Simulation summary

formula & space group & functional & most imaginary phonon (negative, or 0 if there is none) by r2SCAN+U [cm⁻¹] & top of the phonon spectrum by r2SCAN+U [cm⁻¹] & mean phonon frequency by r2SCAN+U [cm⁻¹] & ratio of the lowest phonon gap's upper edge to its lower (1 if there is no gap) by r2SCAN+U & zero-point energy by r2SCAN+U [meV per atom] & vibrational entropy at 298 K by r2SCAN+U [J/(mol K)] \\
\hline
Li2VO2 & P-3m1 & harmonic phonons (r2SCAN+U, with PBEsol+U's Born charges) & 0 & 696 & 416 & 1 & 77.4 & 67.5 \\